{"formula": "BaLi₂SiO₄", "sg": "No. 121", "xc": "r²SCAN", "conventional cell volume [Å³]": 197.5, "number of formula units Z": 2}
{"formula": "CaI₂·2H₂O", "sg": "No. 12", "xc": "r2SCAN+rVV10", "conventional cell volume (Z = 2) [Å³]": 353.0}
{"formula": "Rh₃Ti₂Y₂", "sg": "No. 166", "xc": "BEEF-vdW", "conventional cell volume (hexagonal axes, 21 atoms) [Å³]": 426.8}
{"formula": "CS2", "sg": "Cmce", "xc": "rVV10", "conventional cell volume [Å³]": 295.1, "number of atoms in the cell": 12}